Computed values

1. InZn₂Li₄SbS₈ in C2: r2SCAN+rVV10 unit cell volume (Z = 2) 679.0 Å³